| formula | symmetry | theory | spectral extent of optical hyperbolicity [eV] | average imaginary part of the interband relative permittivity (800–2500 nm) |
|---|---|---|---|---|
| Cu2PS4 | I-42m, #121 | r2SCAN | 0.00 | 4.5 |
| Ca2IrCu3 | R-3m, #166 | r2SCAN | 0.00 | 36 |
| Y2Pd4ZnGe3 | P-4m2, #115 | r2SCAN | 0.00 | 34 |
| Sn2SbSe | P4mm, #99 | r2SCAN+rVV10 | 0.00 | 29 |
| Mg4PtCu | I422 | r2SCAN | 0.00 | 37 |
| SrIr3Ga4 | P4/mmm | r2SCAN | 0.00 | 37 |
| In4GaBi3 | C2/m, #12 | r2SCAN+rVV10 | 0.00 | 85 |
| BaNiGe3 | Cmcm, #63 | r2SCAN | 0.00 | 37 |
| Rh2InP | Pmmn, #59 | r2SCAN | 0.00 | 18 |
| Y4Mg3 | I4/mmm, #139 | r2SCAN | 0.00 | 36 |
| La3Mg4Pd4 | Immm, #71 | r2SCAN | 0.00 | 46 |
| Sr3Zn4Sn2 | C2/m, #12 | r2SCAN | 0.00 | 23 |
| PtAsS4 | C2/m | r2SCAN+rVV10 | 0.31 | 2.9 |
| HfPd5In4 | P4/mmm, #123 | r2SCAN | 0.00 | 34 |
| RhAu2Zn5 | I4/mmm | r2SCAN | 0.00 | 26 |
| Sr2NiAg | Amm2 | r2SCAN | 0.00 | 22 |